First-principles data

We ran TPSS on Ca3CTe (Pm-3m, No. 221) (-1.5% axial strain in the [001] direction) and found that its strain energy is 1.711 meV/atom and its stress along the uniaxial loading direction (positive for tension) is -1.427 GPa.

We ran DFT-LDA on TiMo3S4Se4 (Pmm2, No. 25) (ε_biax = +3% in the (010) plane) and found that its strain energy is 23.44 meV/atom and its mean biaxial stress (tension positive) is 6.576 GPa.

We ran MACE-MPA-0 (machine-learned potential) on Sc2GaN3 (I4/mmm) (-4.5% uniaxial strain along [001]) and found that its strain energy is 19.32 meV/atom and its stress along the uniaxial loading direction (positive for tension) is -13.26 GPa.

When tetragonal PbTiO3 (P4mm) (-3% biaxial strain in the (001) plane, other dimensions held) is calculated with DFT (PBEsol), the strain energy is 27.59 meV/atom and the mean biaxial stress (tension positive) is -12.41 GPa.

When CaF2-type PtGa2 (ε_biax = +2% in the (110) plane) is calculated with DFT-LDA (remark: doubtful), the strain energy is 3.868 meV/atom.

When rock-salt CaSe (Fm-3m) (+1.2% biaxial strain in the (001) plane) is calculated with SevenNet-0 (machine-learned potential), the strain energy is 2.184 meV/atom and the mean biaxial stress (tension positive) is 1.069 GPa.

When Sn4S2SeTe (C2/m, No. 12) (ε_biax = -0.5% in the (100) plane) is calculated with optB88-vdW, the strain energy is 0.316 meV/atom and the mean biaxial stress (tension positive) is -0.356 GPa.

We ran PBE+D3 on zinc-blende AlP (ε_biax = -1.2% in the (001) plane) and found that its strain energy is 2.461 meV/atom and its mean biaxial stress (tension positive) is -1.617 GPa.

We ran DFT (PBE) on Cd3HgZn2Se6 (P3m1) (+1.5% biaxial strain in the (0001) plane, other dimensions held) and found that its strain energy is 3.625 meV/atom and its mean biaxial stress (tension positive) is 1.474 GPa.

We ran PET-MAD-S 1.6 (machine-learned potential) on ZrWTe8 (P422, No. 89) (ε_biax = +2% in the (110) plane) and found that its strain energy is 5.353 meV/atom and its mean biaxial stress (tension positive) is 1.301 GPa.

When Ca3MgF8 (Cmmm, No. 65) (-3% biaxial strain parallel to (010), zero out-of-plane strain) is calculated with DFT (PBEsol), the strain energy is 17.59 meV/atom and the mean biaxial stress (tension positive) is -7.975 GPa.

When B1 HfN (+1.6% uniaxial deformation along [110], cell otherwise fixed) is calculated with PET-OMat-S (machine-learned potential), the strain energy is 3.881 meV/atom and the stress along the uniaxial loading direction (positive for tension) is 6.501 GPa.

When α-CsSnI3 (Pm-3m) (+1.2% uniaxial strain along [111]) is calculated with MACE-MPA-0 (machine-learned potential), the strain energy is 0.259 meV/atom and the stress along the uniaxial loading direction (positive for tension) is 0.140 GPa.

We ran PBE+D3(BJ) on Ti2Pt3Se10 (P-3m1, No. 164) (-1.5% biaxial strain parallel to (11-20), zero out-of-plane strain) and found that its strain energy is 4.137 meV/atom and its mean biaxial stress (tension positive) is -2.156 GPa.

We ran SevenNet-0 (machine-learned potential) on CaMn2As2 (P-3m1, No. 164) (+2% biaxial strain parallel to (0001), zero out-of-plane strain) and found that its strain energy is 3.767 meV/atom and its mean biaxial stress (tension positive) is 1.491 GPa.

We ran CHGNet 0.3.0 (machine-learned potential) on Ti2AlN (P63/mmc) (-0.5% biaxial strain in the (0001) plane) and found that its strain energy is 0.620 meV/atom and its mean biaxial stress (tension positive) is -1.496 GPa.

We ran Tersoff (force field) on 3C-SiC (F-43m, No. 216) (-2.4% uniaxial deformation along [110], cell otherwise fixed) and found that its strain energy is 9.625 meV/atom and its stress along the uniaxial loading direction (positive for tension) is -12.56 GPa.

We ran DFT (PBEsol) on rock-salt NaCl (Fm-3m, No. 225) (-0.8% axial strain in the [110] direction) and found that its strain energy is 0.227 meV/atom and its stress along the uniaxial loading direction (positive for tension) is -0.276 GPa.

When GaSb-I (+2.25% uniaxial deformation along [111], cell otherwise fixed) is calculated with DFT (PBEsol), the strain energy is 3.987 meV/atom and the stress along the uniaxial loading direction (positive for tension) is 2.169 GPa.

We ran PET-OMAD-S (machine-learned potential) on CaFCl (P6_3/mmc, No. 194) (ε_biax = +1% in the (11-20) plane) and found that its strain energy is 0.812 meV/atom and its mean biaxial stress (tension positive) is 0.728 GPa.

When MgHgSe2 (R3m) (-1% biaxial strain in the (10-10) plane) is calculated with DFT (PBEsol), the strain energy is 1.082 meV/atom and the mean biaxial stress (tension positive) is -0.611 GPa.

We ran GFN1-xTB (tight binding) on In2GaN3 (P-3m1) (+3% biaxial strain in the (0001) plane) and found that its strain energy is 13.97 meV/atom and its mean biaxial stress (tension positive) is 5.427 GPa.

When CaZn2Sb2 (P-3m1, No. 164) (ε_biax = +2% in the (0001) plane) is calculated with r2SCAN meta-GGA, the strain energy is 6.785 meV/atom and the mean biaxial stress (tension positive) is 2.020 GPa.

When hexagonal close-packed Y (ε_biax = +1.5% in the (0001) plane) is calculated with PET-OMat-S (machine-learned potential), the strain energy is 2.938 meV/atom and the mean biaxial stress (tension positive) is 0.973 GPa.